According to r²SCAN+rVV10, MoSe2(0001) [P63/mmc] on top of Ge4As2Te7(0001) [R-3m] has a work of separation W_sep of 0.29 J/m2, a closest atomic contact across the interface of 3.62 Å and an interfacial dipole of 0.05 eV. According to r²SCAN+rVV10, Mg2Si(110) [Fm-3m] on top of BiFeO3(11-20) [R3c] has a work of separation W_sep of 2.08 J/m2, a closest atomic contact across the interface of 1.69 Å and an interfacial dipole of -0.74 eV. According to r²SCAN+rVV10, Im-3m Li(100) on R-3m PtCoO2(01-12), fit 4 has a work of separation W_sep of 2.47 J/m2, a closest atomic contact across the interface of 1.84 Å and an interfacial contact potential of -1.94 eV. At the r²SCAN+rVV10 level, AlPO4(0001) [P3121] on top of IrF3(0001) [R-3c] shows a work of separation W_sep of 2.80 J/m2, a closest atomic contact across the interface of 1.76 Å and an interfacial dipole of 0.557 eV. At the r²SCAN+rVV10 level, Ba3V2O8(0001) [R-3m] on top of Al2O3(0001) [R-3c] shows a work of separation W_sep of 1.71 J/m2, a closest atomic contact across the interface of 1.83 Å and an interfacial dipole of -2.48 eV. According to r²SCAN+rVV10, Rh2P(100) [Fm-3m] on top of TiN(100) [Fm-3m], coincidence cell 2 has a work of separation W_sep of 3.10 J/m2, a closest atomic contact across the interface of 2.09 Å and an interfacial contact potential of 1.67 eV. According to r²SCAN+rVV10, CoSi(110) [P213] on top of BN(0001) [P63/mmc] (remark: this method failed a lab check: work of separation) has a work of separation W_sep of 0.365 J/m2. At the r²SCAN+rVV10 level, CaMg2N2(10-11) [P-3m1] on top of Ta2O5(110) [C2/c] shows a work of separation W_sep of 2.05 J/m2, a closest atomic contact across the interface of 1.87 Å and an interfacial dipole of -0.925 eV. According to r²SCAN+rVV10, InGaN2(010) [Pmc21] [wurtzite (10-10)] on top of Cu2CdSiSe4(110) [Pmn21], coincidence cell 2 has a work of separation W_sep of 0.897 J/m2, a closest atomic contact across the interface of 1.94 Å and an interfacial dipole of -0.0131 eV. According to r²SCAN+rVV10, Au(001) on MgSiN2(100) (β-NaFeO2 structure) (remark: this method failed its lab check) has a work of separation W_sep of 1.58 J/m2, a work of adhesion Wad (at most 2γ_metal) of 1.58 J/m2 and a wetting angle of 82 degrees. According to r²SCAN+rVV10, K(110) bonded to Si-terminated RuSi(111) has a work of separation W_sep of 1.29 J/m2, a work of adhesion Wad (at most 2γ_metal) of 0.26 J/m2, a wetting angle of 0 degrees and an interface distance d_int of 2.31 Å. At the r²SCAN+rVV10 level, CoF2(110) [P42/mnm] on top of KAs(001) [P212121] shows a work of separation W_sep of 0.732 J/m2, a closest atomic contact across the interface of 2.49 Å and an interfacial dipole of 3.06 eV. According to r²SCAN+rVV10, F-43m SiGe(110) on P4/nmm SnO(001) has a work of separation W_sep of 0.763 J/m2, a closest atomic contact across the interface of 2.60 Å and an interfacial dipole of 0.779 eV. According to r²SCAN+rVV10, Pb(001) on Ta2Si(101) (CuAl2 structure) has a work of separation W_sep of 1.86 J/m2, a work of adhesion Wad (at most 2γ_metal) of 0.93 J/m2, a wetting angle of 0 degrees and an interface distance d_int of 2.08 Å. At the r²SCAN+rVV10 level, TiSi2(021) [Cmcm] on top of HfS3(001) [P21/m] (remark: this method failed a lab check: work of separation) shows a work of separation W_sep of 0.75 J/m2. According to r²SCAN+rVV10, Ta2C(10-10) [P-3m1] on top of RuSi(100) [P213] (remark: this method failed a lab check: work of separation) has a work of separation W_sep of 4.77 J/m2. According to r²SCAN+rVV10, ZnGa2O4(100) [Fd-3m] on top of InN(11-20) [P63mc] has a work of separation W_sep of 2.86 J/m2, a closest atomic contact across the interface of 1.90 Å and an interfacial dipole of 1.44 eV. According to r²SCAN+rVV10, Al(111) bonded to B-terminated MgB2(10−14) has a work of separation W_sep of 1.56 J/m2, a work of adhesion Wad (at most 2γ_metal) of 1.56 J/m2, a wetting angle of 59 degrees and an interface distance d_int of 1.38 Å. According to r²SCAN+rVV10, R-3c Al2O3(01-12) on Pmc21 AlGaN2(010) [wurtzite (10-10)] has a work of separation W_sep of 1.26 J/m2, a closest atomic contact across the interface of 1.94 Å and an interfacial dipole of -0.15 eV. At the r²SCAN+rVV10 level, LaB6(111) [Pm-3m] on top of SiO2(101) [I-42d] (remark: this method failed a lab check: work of separation) shows a work of separation W_sep of 0.590 J/m2. According to r²SCAN+rVV10, Ag3Sn(001) [Pmmn] on top of NbN(100) [Fm-3m] has a work of separation W_sep of 1.31 J/m2, a closest atomic contact across the interface of 2.42 Å and an interfacial contact potential of 1.26 eV. At the r²SCAN+rVV10 level, BaNbO3(100) [Pm-3m] on top of ZrSiO4(110) [I41/amd] (remark: this method failed a lab check: work of separation) shows a work of separation W_sep of 1.16 J/m2. According to r²SCAN+rVV10, Ti(0001) [P63/mmc] on top of BN(0001) [P63/mmc] (remark: this method failed a lab check: work of separation) has a work of separation W_sep of 1.01 J/m2. At the r²SCAN+rVV10 level, MgSe2(110) [Pa-3] on top of ZrO2(100) [P42/nmc] shows a work of separation W_sep of 1.04 J/m2, a closest atomic contact across the interface of 1.98 Å and an interfacial dipole of 1.67 eV. At the r²SCAN+rVV10 level, Fm-3m RbCl(110) on Pmn21 Ag3PS4(100), fit 3 shows a work of separation W_sep of 0.381 J/m2, a closest atomic contact across the interface of 2.48 Å and an interfacial dipole of -1.52 eV. According to r²SCAN+rVV10, La3TaO7(001) [Cmcm] on top of PrAlO3(10-14) [R-3c] has a work of separation W_sep of 1.80 J/m2, a closest atomic contact across the interface of 1.86 Å and an interfacial dipole of -0.02 eV. According to r²SCAN+rVV10, I4/mmm La2O2Te(101) on Pnma SrH2(100) has a work of separation W_sep of 0.58 J/m2, a closest atomic contact across the interface of 2.46 Å and an interfacial dipole of -1.88 eV. At the r²SCAN+rVV10 level, ZnSe(110) [F-43m] on top of InGaP2(100) [P-4m2] [zincblende (110)] shows an ideal work of separation of 1.44 J/m2, a minimum atom–atom separation across the interface of 2.32 Å and an interfacial dipole of -0.16 eV. According to r²SCAN+rVV10, Fm-3m Na2O(111) on F-43m AlP(111)A has a work of separation W_sep of 1.88 J/m2, a closest atomic contact across the interface of 1.87 Å and an interfacial dipole of -4.30 eV. At the r²SCAN+rVV10 level, double-layer Ta2NiSe6 (remark: this method failed a lab check: work of separation) shows an ideal work of separation of 0.325 J/m2. According to r²SCAN+rVV10, Pm-3m LaMg(100) on I4/mcm Co2B(101) has a work of separation W_sep of 3.34 J/m2, a closest atomic contact across the interface of 2.60 Å and an interfacial contact potential of -2.00 eV. According to r²SCAN+rVV10, Sr3V2O8(0001) [R-3m] on top of AlInP2(100) [P-4m2] [zincblende (110)] has a work of separation W_sep of 0.68 J/m2, a closest atomic contact across the interface of 1.79 Å and an interfacial dipole of -2.93 eV.